Simulation summary

* Sn3La7C2 (Cmmm): r2SCAN tin 5p band centre (filled states only, Fermi level at zero) -1.59 eV, C 2p orbital occupancy per atom 3.1, carbon 2p band centre (filled states only, Fermi level at zero) -1.93 eV
* RhCr7Mn16O32 (P-1): HSE06 D_calc 5.05 g/cm3, formation energy ΔEcp relative to the most competing phases 10 meV/atom
* γ-FeLiO2 (I4_1/amd): r2SCAN DOS near EF (about ±0.2 eV) 0.086 states/eV per atom, spin polarisation in the vicinity of the Fermi level -4.20 %, largest atomic spin magnetic moment 4.137 μB [experiment: ordered moment 4.5 μB (tetragonal, for Fe, 77 K)]
* CoGe4 (I4/mmm): r2SCAN colour parameter L* 78, CIELAB red-green coordinate a* -1, CIELAB b* -2, CIELAB chroma 2